compound	symmetry	system	functional	remark	result
Mn₂AsTe	P6̄m2	double counting: fixed, bands: r2scan, kelvin: 600	r²SCAN+DMFT at 600 K with a fixed double counting, paramagnetic	-	Eg (DMFT, paramagnetic) 0.0 eV; largest long-time local moment (z component, paramagnetic DMFT) 3.70 Bohr magnetons; largest equal-time local moment along one axis in DMFT 3.85 Bohr magnetons
MnFe₂F₈ (manganese iron fluoride)	Fmmm	-	r²SCAN+U	-	mean atomic volume 13.6 Å^3/atom
CrNiRh6	P4/mmm	-	r2SCAN	metallic, and in good metals electrons carry most of the heat	K/G 1.73; longitudinal sound velocity vL 6.14 km s⁻¹; transverse acoustic velocity 3.51 km s⁻¹; average sound velocity 3.90 km s⁻¹; Debye temp. 490 K; κ_min 1.3 W/(m·K)
CdAlAsSe	R3m	O_As defect, defect formation energy minimized over growth conditions	r²SCAN+rVV10 with HSE06 band edges	-	formation energy for EF in the middle of the band gap 3.21 eV